Computed values

r2SCAN+rVV10 gives MnCl6F2 (C2/m, no. 12) a net magnetic moment of 3.86 μB per formula unit.
r²SCAN predicts that U2O2Te (I4/mmm, no. 139) has a net magnetic moment of 6.0 μB per formula unit.
optPBE-vdW predicts that Ag5Co2S4Br (Imm2, no. 44) has a net magnetic moment of 0.00 μB per formula unit.
GGA-PBEsol gives Sc4AsS3 (I4/mmm, no. 139) a net magnetic moment of 0.00 μB per formula unit.
r2SCAN+rVV10 gives Zn2Sc2S5 (P21/c) a net magnetic moment of 0.00 μB per formula unit.
HSEsol predicts that Zn4Ta2O9 (P-3c1, no. 165) has a net magnetic moment of 0.00 μB per formula unit.
r²SCAN gives PrPa2O6 (P-3m1, no. 164) (remark: 4f moments left out) a net magnetic moment of 0.00 μB per formula unit.
r2SCAN+U+rVV10 gives FeScSb2O6 (R3) a net magnetic moment of 0.00 μB per formula unit.
r2SCAN+rVV10 gives chalcopyrite silver aluminum selenide (I-42d, no. 122) a net magnetic moment of 0.00 μB per formula unit.
r²SCAN predicts that Be3P2 (P63/mmc) has a net magnetic moment of 0.00 μB per formula unit.
r2SCAN+rVV10 predicts that HgGeTe (P3m1, no. 156) has a net magnetic moment of 0.00 μB per formula unit.
DFT-LDA gives RuFe (Cmmm, no. 65) (remark: another spin order may be lower) a net magnetic moment of 2.64 μB per formula unit.
r2SCAN+U gives CaFeV(P2O7)2 (P1) a net magnetic moment of 3.00 μB per formula unit.
r2SCAN+rVV10 predicts that CsNaS2 (P63/mmc, no. 194) has a net magnetic moment of 0.00 μB per formula unit.
r2SCAN+rVV10 predicts that CuNi2I6 (C2/m, no. 12) (remark: not the ground state) has a net magnetic moment of 4.5 μB per formula unit.
r²SCAN predicts that brown-phase BaLa2CuO5 (remark: the magnetic order is undecided) has a net magnetic moment of 1.00 μB per formula unit.
HSE predicts that Bi3Sb3F22 (P1, no. 1) has a net magnetic moment of 0.00 μB per formula unit.
HSE gives Ti2Co2Pd2GaAl (P-4m2) (remark: another spin order may be lower) a net magnetic moment of 3.92 μB per formula unit.
r²SCAN predicts that ZrGa3 (I4/mmm, no. 139) has a net magnetic moment of 0.00 μB per formula unit.
r²SCAN gives Fe2Ni (I4/mmm, no. 139) a net magnetic moment of 6.10 μB per formula unit.
r²SCAN gives ZrIBr (Pnnm, no. 58) a net magnetic moment of 0.00 μB per formula unit.
r2SCAN+U gives CuGeO3 (copper germanate) (P21/c, no. 14) a net magnetic moment of 0.00 μB per formula unit.
r2SCAN+rVV10 predicts that PtP2 (platinum diphosphide) (C2/c, no. 15) has a net magnetic moment of 0.00 μB per formula unit.
r²SCAN gives Ru2Ir2Co (R3m, no. 160) (remark: another spin order may be lower) a net magnetic moment of 2.23 μB per formula unit.
GGA-PBEsol predicts that CsGaI4 (cesium tetraiodogallate) (I-4, no. 82) has a net magnetic moment of 0.00 μB per formula unit.
r²SCAN gives Pr2FeIrO6 (P21/c, no. 14) (remark: 4f moments left out) a net magnetic moment of 0.00 μB per formula unit.
r²SCAN predicts that CuBeCr4S8 (F-43m) has a net magnetic moment of 11.00 μB per formula unit.
r²SCAN predicts that ferrous metasilicate perovskite has a net magnetic moment of 0.00 μB per formula unit.
r2SCAN+rVV10 gives RbCaBrCl2 (P4mm, no. 99) a net magnetic moment of 0.00 μB per formula unit.
r²SCAN gives Pb16Ti15MoO48 (Fmm2, no. 42) a net magnetic moment of 0.00 μB per formula unit.
r²SCAN gives LiYPtSb (F-43m, no. 216) a net magnetic moment of 0.00 μB per formula unit.
r²SCAN predicts that Cs6PtGa4S10 (Immm, no. 71) has a net magnetic moment of 0.00 μB per formula unit.